We ran PBEsol+DMFT on a neutral Pd-on-Ge antisite in PtPd4InGe (space group P4/mmm) (28-atom cell) and found that its maximum long-time d-shell magnetic moment in the paramagnetic phase is 0.101 μ_B and its max. d-shell μ$_{inst}$ is 0.725 μ_B.
We ran r²SCAN on AgZr on amorphous ZrO2 (remark: a learned potential made the glass) and found that its work function of the separated electrode is 3.54 eV and its ideal work of separation with unrelaxed surfaces is 2.26 J/m².
We ran r2SCAN+rVV10 on Cs3Ge2S4 (space group C2/c) and found that its germanium electric field gradient (V$_{zz}$) is -10.3 ×10²¹ V/m², its quadrupole asymmetry parameter for germanium is 0.74, its magnitude of the Ge quadrupole coupling constant is 48.9 MHz and its maximum germanium nuclear quadrupole resonance (NQR) frequency is 7.77 MHz.
We ran r2SCAN+U on NaCrGe$_{2}$O$_{6}$ (space group C2/c) (at 600 K) and found that its median free path ℓ of the phonons that carry heat is 9.5 nm, its thermal-conductivity-weighted median phonon group velocity is 3.4 km/s and its median lifetime of heat-carrying phonons is 2.4 ps.
We ran HSE on PrAuSn (space group P6$_{3}$mc) and found that its intrinsic S at 300 K is -22 uV/K, its intrinsic S at 600 K is -20 uV/K and its intrinsic S at 900 K is -16 uV/K.
When LiHg$_{2}$BSe$_{4}$ (space group I$\bar{4}$) (+1.5% biaxial strain in the (001) plane) is calculated with r2SCAN+D3(BJ)-ATM (remark: doubtful), the mean high-frequency relative permittivity is 8.632 and the directionally averaged long-wavelength refractive index is 2.938.
When Ba$_{2}$PbWO$_{6}$ (110) (space group Fm$\bar{3}$m) is calculated with r²SCAN (remark: perhaps lowered by a distortion), the surface energy is 0.5 J/m².
We ran r2SCAN+rVV10 on RbKGeSeS$_{2}$ (space group C2/m) and found that its formation energy from the elements is -1.1 eV/atom.
We ran HSE on scheelite-type KReO$_{4}$ (101) (O termination above O, Re and O, from the bulk band edges) and found that its surface EA is 4.3 eV.
When Sr$_{3}$O$_{2}$(SO$_{4}$) (space group Ccce) is calculated with r2SCAN+rVV10, the magnetic moment is 0.0 μB per atom.
We ran r2SCAN+rVV10 on α-ZrNI (space group Pmmn) and found that its wavenumber shift per unit pressure of the highest-lying mode is 8.6 cm-1/GPa, its γ$_{i}$ of the highest-frequency mode is 0.41, its minimum mode Grüneisen parameter for frequencies at or above 50 cm-1 is 0.01 and its modulus of volume elasticity is 30 GPa.
We ran r2SCAN with HSE06 band edges on the crystalline Ta$_{3}$WC$_{4}$/a-Al$_{2}$O$_{3}$ interface (remark: a learned potential made the glass; doubtful) and found that its hole injection barrier is 4.521 eV.
When morinite (NaCa$_{2}$Al$_{2}$(PO$_{4}$)$_{2}$(OH)F$_{4}$·2H$_{2}$O) is calculated with r²SCAN, the elastic constant C$_{46}$ is 0.0 GPa.
We ran r²SCAN on TiV$_{3}$ (space group Fm$\bar{3}$m) and found that its spin polarization P of the electric current (P < 0 for minority spin) is 17 %, its lowest plasma frequency ω$_{p}$ along any direction is 4.69 eV, its maximum plasma frequency over all directions is 4.69 eV, its ρ$_{0λ}$ is 7.9 10⁻¹⁶ Ω m², its minimum ρλ over the transport axes is 7.9 10⁻¹⁶ Ω m² and its product of bulk resistivity and mean free path along the least favourable axis is 7.9 10⁻¹⁶ Ω m².
When Ag$_{10}$Au$_{2}$AlIn$_{3}$ (space group Pmmm) is calculated with r²SCAN, the volume is 18 Å³ per atom.
We ran r²SCAN on La$_{5}$Pb$_{3}$Se (space group P6$_{3}$/mcm) and found that its Curie point is 100 K, its mean-field transition temperature T$_{MF}$ is 148 K, its θ$_{CW}$ is 148 K and its magnon bandwidth is 278 meV.
We ran r²SCAN on Rb$_{5}$SiO$_{4}$(OH) (space group C2/m) and found that its NN H–O separation is 0.96 Å, its NN Si–O separation is 1.65 Å and its NN Rb–O separation is 2.75 Å.
We ran r2SCAN+rVV10 on Zn$_{2}$P$_{2}$S$_{6}$ (space group P$\bar{1}$) and found that its elastic constant C$_{44}$ is 3.2 GPa, its elastic constant C$_{55}$ is 9.5 GPa, its elastic constant C$_{66}$ is 36.6 GPa, its elastic constant C$_{14}$ is 1.3 GPa, its elastic constant C$_{15}$ is 3.1 GPa and its elastic constant C$_{16}$ is 1.2 GPa.
When neutral antisite germanium on the silicon sublattice (Ge$_{Si}$) (site 1 of 4) in Ge$_{2}$Si (space group Cm) (72-atom cell, Ge-rich) is calculated with GGA-PBEsol, the formation energy is 0.1 eV.
When SnGe$_{2}$ (space group I4$_{1}$/amd) is calculated with r²SCAN (remark: metallic, and in good metals electrons carry most of the heat; the lattice part leaves out scattering by electrons, so may be too high), the minimum optical phonon frequency ω$_{min}$ at the Γ point (imaginary modes negative) is 58.70 cm^-1, the direction-averaged lattice contribution to the thermal conductivity at 300 K is 28.24 W/(m·K), the basal-plane (⊥ c) lattice thermal conductivity at T = 300 K is 30.61 W/(m·K) and the direction-averaged lattice contribution to the thermal conductivity at 300 K with every element isotopically pure is 30.77 W/(m·K).
We ran HSE on Au2SbS2 (space group C2/m) and found that its optical permittivity ε$_{opt}$ is 8.76, its refraction index is 2.96, its Δn is 0.171, its below-bandgap Fresnel reflectance is 0.245 and its α$_{e}$ is 20.8 Å³ per formula unit.
We ran r²SCAN on Nb$_{2}$RuIr (space group P4/mmm) and found that its absorption cross section per unit volume of a small sphere in water from 400 to 700 nm is 7.8 μm²/μm³ and its absorption cross section per unit volume of a small sphere in water from 700 to 1350 nm is 5.8 μm²/μm³.
We ran r²SCAN on Pd4Ga3Si (space group R3) and found that its gallium electric field gradient (V$_{zz}$) is -5.17 ×10²¹ V/m², its quadrupole asymmetry parameter for gallium is 0.16, its magnitude of the Ga quadrupole coupling constant is 21.4 MHz, its maximum gallium nuclear quadrupole resonance (NQR) frequency is 10.7 MHz, its silicon electric field gradient (V$_{zz}$) is -3.31 ×10²¹ V/m² and its quadrupole asymmetry parameter for silicon is 0.00.
We ran r2SCAN+rVV10 on a film of VB$_{2}$ (10$\bar{1}$1) [P6/mmm] on Bi$_{2}$Te$_{2}$Se (0001) [R$\bar{3}$m] and found that its shortest interatomic distance across the interface is 2.58 Å.